DFT results

r2SCAN+rVV10 run on WMo2O7 in P21/c, #14 finished: unit cell volume (Z = 4) = 452.0 Å³
r2SCAN meta-GGA run on MgSnP2 in I-42d finished: unit cell volume = 400.3 Å³, number of atoms in the cell = 16, volume per atom = 25.02 Å³
r2SCAN meta-GGA run on Co2HfSi2 in I4/mmm, #139 finished: unit cell volume (10 atoms) = 130.4 Å³, volume per atom = 13.04 Å³
optB86b-vdW run on HfAlSe in P4/nmm, #129 finished: unit cell volume (6 atoms) = 115.3 Å³
r2SCAN+rVV10 run on Cs4Ce3NdS8 in R-3m, #166 finished: unit cell volume (hexagonal axes, 48 atoms) = 1504 Å³
r2SCAN meta-GGA run on TiAsTe in Immm finished: unit cell volume (Z = 4) = 243.5 Å³, volume per atom = 20.29 Å³
r2SCAN+D3(BJ) run on Hf2TiSe4Te2 in C2/m, #12 finished: unit cell volume = 472.4 Å³, number of formula units Z = 2
PET-OMAD-S+D3(BJ) (machine-learned potential) run on YSc2InN4 in Cmmm, #65 finished: unit cell volume (16 atoms) = 192.5 Å³
SevenNet-l3i5+D3(BJ) (machine-learned potential) run on niobium pentoxide in P2/m, #10 finished: unit cell volume = 99.92 Å³, number of formula units Z = 1
vdW-DF2 run on calcium peroxide in Immm, #71 finished: unit cell volume = 81.54 Å³, number of atoms in the cell = 6
r2SCAN+rVV10 run on Ba2AsTaO6 in Fm-3m, #225 finished: unit cell volume (40 atoms) = 565.3 Å³
HSE06 hybrid DFT run on AgCu2Sn4 in C2/m, #12 finished: unit cell volume (Z = 2) = 298.0 Å³
r2SCAN meta-GGA run on TaNbNi in Ima2, #46 finished: unit cell volume = 186.2 Å³, number of atoms in the cell = 12
SOGGA run on SrAg2P2 in I4/mmm, #139 finished: unit cell volume (Z = 2) = 190.2 Å³
r2SCAN meta-GGA run on Ru3Rh in C2/m, #12 finished: unit cell volume = 649.9 Å³, number of atoms in the cell = 48, volume per atom = 13.54 Å³
r2SCAN meta-GGA run on Co2LiGe in Fm-3m finished: unit cell volume (Z = 4) = 171.7 Å³, volume per atom = 10.73 Å³
r2SCAN meta-GGA run on CsAuBr6 in R-3, #148 finished: unit cell volume (hexagonal axes) = 809.8 Å³, number of formula units Z = 3
DFT (PBEsol) run on NbRu2Ti in Fm-3m, #225 finished: unit cell volume (Z = 4) = 236.8 Å³
DFT (PBE) run on gadolinium sesquisulfide in P-4m2, #115 finished: unit cell volume = 115.9 Å³, number of formula units Z = 1, volume per atom = 23.17 Å³
revPBE+D3 run on Tl2Hg3Se4 in C2/c, #15 finished: unit cell volume = 976.7 Å³, number of formula units Z = 4
DFT (PBEsol) run on MnFe2Ni3 in P4/nmm, #129 finished: unit cell volume = 128.6 Å³, number of atoms in the cell = 12, volume per atom = 10.71 Å³
r2SCAN meta-GGA run on Hf2Cd in I4/mmm, #139 finished: unit cell volume = 129.6 Å³, number of formula units Z = 2
PET-OMat-S (machine-learned potential) run on Ge2BiIn3S8 in C222 finished: unit cell volume = 639.0 Å³, number of formula units Z = 2
DFT (PBEsol) run on GaAlN2 in P3m1, #156 finished: unit cell volume = 43.70 Å³, number of formula units Z = 1